Computed values

| Crystal | Symmetry | Method | Surface energy per unit area [J m-2] |
|---|---|---|---|
| Sc3Cu4Si4(011) surface | Immm | r²SCAN | 1.76 |